compound, space group, functional, result
Ni3Ru2Pt4, C2/m, DFT (r2SCAN), energy above hull (E_hull) 102 meV atom⁻¹; E_coh 5.47 eV per atom; density of states at the Fermi level 1.11 per eV per atom; γ_band 23.49 mJ/(mol K²); crystal density 15.85 g cm⁻³; spin-orbit-corrected formation energy per atom 0.001 eV per atom
Ca2PdCu4Ga3, P-4m2, DFT (r2SCAN), energy above hull (E_hull) 78 meV atom⁻¹; E_coh 3.57 eV per atom; density of states at the Fermi level 0.42 per eV per atom; γ_band 9.9 mJ/(mol K²); crystal density 6.23 g cm⁻³
Zr5O2N5, No. 8, DFT (r2SCAN), energy above hull (E_hull) 64 meV atom⁻¹; E_coh 7.10 eV per atom; density of states at the Fermi level 0.09 per eV per atom; γ_band 2.5 mJ/(mol K²); crystal density 6.45 g cm⁻³
Zr5Ge4, No. 92, DFT (r2SCAN), energy above hull (E_hull) 0.0 meV atom⁻¹; E_coh 5.81 eV per atom; density of states at the Fermi level 0.57 per eV per atom; γ_band 12.15 mJ/(mol K²); crystal density 7.13 g cm⁻³
YScRuRh, P4mm, DFT (r2SCAN), energy above hull (E_hull) 29 meV atom⁻¹; E_coh 5.67 eV per atom; density of states at the Fermi level 0.48 per eV per atom; γ_band 4.48 mJ/(mol K²); crystal density 7.79 g cm⁻³
Pd2RhSb, F-43m, DFT (r2SCAN), energy above hull (E_hull) 78 meV atom⁻¹; E_coh 4.36 eV per atom; density of states at the Fermi level 0.57 per eV per atom; γ_band 5.44 mJ/(mol K²); crystal density 11.46 g cm⁻³; spin-orbit-corrected formation energy per atom -0.302 eV per atom
Sr2MnPt4Sn3, P-4m2, DFT (r2SCAN), energy above hull (E_hull) 43 meV atom⁻¹; E_coh 4.75 eV per atom; density of states at the Fermi level 0.43 per eV per atom; γ_band 10.2 mJ/(mol K²); crystal density 10.04 g cm⁻³; spin-orbit-corrected formation energy per atom -0.789 eV per atom
Fe2Pd8Zn, No. 12, DFT (r2SCAN), energy above hull (E_hull) 24 meV atom⁻¹; E_coh 4.19 eV per atom; density of states at the Fermi level 0.51 per eV per atom; γ_band 13.3 mJ/(mol K²); crystal density 10.75 g cm⁻³